{"compound": "Mg2VI6", "space_group": "P-31m", "method": "r2SCAN+U+rVV10 shifted to the HSE06 gap", "onset of direct absorption at 1 per μm [eV]": 4.16, "theoretical onset above band gap [eV]": 0.20, "onset of direct absorption at 10 per μm [eV]": 4.87, "direct absorption at 589 nm [per μm]": 0.00, "efficiency of an ideal solar cell 0.5 μm thick by direct absorption [%]": 0.0}